magnesium palladium arsenide (Mg₅Pd₆As) (Cmmm) by DFT-r2SCAN => energy above hull 36 meV/atom, cohesive energy 3.65 eV/atom, states at Fermi level 0.36 per eV per atom, unenhanced Sommerfeld coefficient 10.2 mJ/(mol K²), density 7.39 g/cm³
intermetallic ThIn (Pbcm) by DFT-r2SCAN => energy above hull 0.0 meV/atom, cohesive energy 4.59 eV/atom, states at Fermi level 0.82 per eV per atom, unenhanced Sommerfeld coefficient 3.86 mJ/(mol K²), density 9.76 g/cm³, formation energy with spin-orbit coupling -0.429 eV/atom
iridium zinc boride (Ir₂Zn₂B) (Cmcm) by DFT-r2SCAN => energy above hull 0.0 meV/atom, cohesive energy 5.01 eV/atom, states at Fermi level 0.24 per eV per atom, unenhanced Sommerfeld coefficient 2.85 mJ/(mol K²), density 13.81 g/cm³, formation energy with spin-orbit coupling -0.316 eV/atom
intermetallic ZrCu₂Al₂ (I4/mmm) by DFT-r2SCAN => energy above hull 96 meV/atom, cohesive energy 4.48 eV/atom, states at Fermi level 0.48 per eV per atom, unenhanced Sommerfeld coefficient 5.65 mJ/(mol K²), density 5.81 g/cm³
intermetallic ScMgAuZn (F4̄3m) by DFT-r2SCAN => energy above hull 0.0 meV/atom, cohesive energy 3.23 eV/atom, states at Fermi level 0.52 per eV per atom, unenhanced Sommerfeld coefficient 4.88 mJ/(mol K²), density 7.70 g/cm³, formation energy with spin-orbit coupling -0.587 eV/atom
intermetallic VMnPd₃ (C2/c) by DFT-r2SCAN => energy above hull 47 meV/atom, cohesive energy 4.40 eV/atom, states at Fermi level 0.59 per eV per atom, unenhanced Sommerfeld coefficient 6.95 mJ/(mol K²), density 9.64 g/cm³
magnesium titanium vanadium oxide (MgTi₃V₅O₁₆) (P1) by DFT-r2SCAN => energy above hull 79 meV/atom, cohesive energy 6.25 eV/atom, states at Fermi level 0.13 per eV per atom, unenhanced Sommerfeld coefficient 7.8 mJ/(mol K²), density 4.18 g/cm³
intermetallic YZr₂Ga₂ (P4/mbm) by DFT-r2SCAN => energy above hull 101 meV/atom, cohesive energy 4.77 eV/atom, states at Fermi level 0.79 per eV per atom, unenhanced Sommerfeld coefficient 9.25 mJ/(mol K²), density 6.38 g/cm³